1. B19 MoRh (Pmma): r²SCAN conventional cell volume (4 atoms) 58.12 Å³